DFT results

crystal; symmetry; functional; result
Ba-Ga-Bi compound Ba2GaBi5; I4mm, #107; r²SCAN+rVV10; "energy above hull 109 meV/atom; cohesive energy 3.04 eV/atom; states at Fermi level 0.48 per eV per atom; unenhanced Sommerfeld coefficient 9.04 mJ/(mol K²); density 8.23 g/cm³; formation energy with spin-orbit coupling -0.536 eV/atom"
Ca-Pd compound Ca3Pd; Pnma, #62; r2SCAN meta-GGA; "energy above hull 0.0 meV/atom; cohesive energy 3.01 eV/atom; states at Fermi level 0.59 per eV per atom; unenhanced Sommerfeld coefficient 5.56 mJ/(mol K²); density 2.99 g/cm³"
rubidium uranium plutonium selenide (Rb2UPuSe6); Fm-3m, #225; r²SCAN+rVV10; "energy above hull 101 meV/atom; cohesive energy 4.13 eV/atom; states at Fermi level 0.31 per eV per atom; unenhanced Sommerfeld coefficient 7.4 mJ/(mol K²); density 5.84 g/cm³; formation energy with spin-orbit coupling -1.396 eV/atom"
Y-Mg-Ag compound YMgAg6; C2/m, #12; r2SCAN meta-GGA; "energy above hull 36 meV/atom; cohesive energy 3.04 eV/atom; states at Fermi level 0.40 per eV per atom; unenhanced Sommerfeld coefficient 7.60 mJ/(mol K²); density 8.40 g/cm³"
Ti-Pd-Zn compound Ti2Pd4Zn3; C2/m, #12; r2SCAN meta-GGA; "energy above hull 21 meV/atom; cohesive energy 3.92 eV/atom; states at Fermi level 0.44 per eV per atom; unenhanced Sommerfeld coefficient 9.45 mJ/(mol K²); density 9.12 g/cm³"
Sr3Ca7Pd4; C2/m; r2SCAN meta-GGA; "energy above hull 82 meV/atom; cohesive energy 2.98 eV/atom; states at Fermi level 0.61 per eV per atom; unenhanced Sommerfeld coefficient 20.2 mJ/(mol K²); density 3.65 g/cm³"
cobalt palladium telluride (CoPd3Te8); C2/m, #12; r²SCAN+rVV10; "energy above hull 5 meV/atom; cohesive energy 3.50 eV/atom; states at Fermi level 0.35 per eV per atom; unenhanced Sommerfeld coefficient 10.0 mJ/(mol K²); density 8.06 g/cm³; formation energy with spin-orbit coupling -0.303 eV/atom"
L21 AlPd2Sc; -; r2SCAN meta-GGA; "energy above hull 0.0 meV/atom; cohesive energy 4.92 eV/atom; states at Fermi level 0.46 per eV per atom; unenhanced Sommerfeld coefficient 4.36 mJ/(mol K²); density 7.41 g/cm³"
palladium platinum germanide (Pd3PtGe2); Ibam, #72; r2SCAN meta-GGA; "energy above hull 38 meV/atom; cohesive energy 4.76 eV/atom; states at Fermi level 0.18 per eV per atom; unenhanced Sommerfeld coefficient 2.58 mJ/(mol K²); density 11.63 g/cm³; formation energy with spin-orbit coupling -0.459 eV/atom"
Li-Al compound Li9Al4; C2/m, #12; r2SCAN meta-GGA; "energy above hull 0.0 meV/atom; cohesive energy 2.35 eV/atom; states at Fermi level 0.21 per eV per atom; unenhanced Sommerfeld coefficient 6.6 mJ/(mol K²); density 1.30 g/cm³"
strontium yttrium iron oxide (SrY3Fe4O12); Pm, #6; r²SCAN+U; "energy above hull 27 meV/atom; states at Fermi level 0.14 per eV per atom; unenhanced Sommerfeld coefficient 6.8 mJ/(mol K²); density 5.62 g/cm³"
thulium nickel boride (TmNiB4); Pbam, #55; r2SCAN meta-GGA; "energy above hull 24 meV/atom; states at Fermi level 0.29 per eV per atom; unenhanced Sommerfeld coefficient 4.02 mJ/(mol K²); density 8.04 g/cm³"
Sr-Pd-In-Sn compound Sr2Pd4InSn; P-3m1, #164; r2SCAN meta-GGA; "energy above hull 21 meV/atom; cohesive energy 3.92 eV/atom; states at Fermi level 0.47 per eV per atom; unenhanced Sommerfeld coefficient 8.88 mJ/(mol K²); density 7.24 g/cm³; formation energy with spin-orbit coupling -0.710 eV/atom"
Sr-Cu-Zn compound Sr2Cu5Zn5; Pmmm, #47; r2SCAN meta-GGA; "energy above hull 28 meV/atom; cohesive energy 2.69 eV/atom; states at Fermi level 0.39 per eV per atom; unenhanced Sommerfeld coefficient 11.2 mJ/(mol K²); density 6.70 g/cm³"
Ca6Pt2Ag; Immm; r2SCAN meta-GGA; "energy above hull 48 meV/atom; cohesive energy 3.56 eV/atom; states at Fermi level 0.54 per eV per atom; unenhanced Sommerfeld coefficient 11.52 mJ/(mol K²); density 4.77 g/cm³; formation energy with spin-orbit coupling -0.571 eV/atom"
AsPS2Zr2; Imm2, #44; r2SCAN meta-GGA; "energy above hull 1 meV/atom; cohesive energy 5.37 eV/atom; states at Fermi level 0.17 per eV per atom; unenhanced Sommerfeld coefficient 2.40 mJ/(mol K²); density 5.21 g/cm³"